When B2 AgSc is calculated with DFT (PBEsol), the unit-cell volume is 38.64 Å³ and the number of formula units Z is 1.
When AlInTi3Zn (I4/mmm) is calculated with hybrid DFT (HSE06), the unit-cell volume is 402.0 Å³ and the number of formula units Z is 4.
When O6SiTi3 (P1) is calculated with r2SCAN+U, the unit-cell volume is 864.8 Å³ and the number of formula units Z is 8.
When Al2N4SnZn (I-4) is calculated with DFT (PBEsol), the unit-cell volume (Z = 2) is 188.9 Å³.
When BiGe2N4Tl (I-4) is calculated with MACE-MPA-0 (machine-learned potential) (remark: doubtful: it relaxed to a cell whose proportions differ from the given one's by over 8%), the unit-cell volume is 244.2 Å³ and the number of atoms in the cell is 16.
We ran r2SCAN+rVV10 on BaMgTe2 (Fdd2) and found that its unit-cell volume is 1196 Å³, its number of formula units Z is 8 and its volume per atom is 37.36 Å³.
When PbTe3 (P4/mmm) is calculated with hybrid DFT (HSE06), the unit-cell volume is 132.7 Å³, the number of formula units Z is 1 and the volume per atom is 33.18 Å³.
When AuPd4In (P3m1) is calculated with AM05, the unit-cell volume is 95.39 Å³ and the number of atoms in the cell is 6.